We ran optPBE-vdW on Mg4Ga2BiSbN8 in Pm and found that its ΔE_mix vs. Pmc21 Mg2GaSbN4 and Pmc21 Mg2GaBiN4 is 1.577 meV/atom. When ZrCuGa2 intermetallic in P4/mmm is calculated with r2SCAN meta-GGA, the absorptive part of the interband relative permittivity at 0.5 eV is 23, the absorptive part of the interband relative permittivity at 0.75 eV is 22, the absorptive part of the interband relative permittivity at 1 eV is 22, the absorptive part of the interband relative permittivity at 1.25 eV is 20, the absorptive part of the interband relative permittivity at 1.5 eV is 17 and the absorptive part of the interband relative permittivity at 2 eV is 15.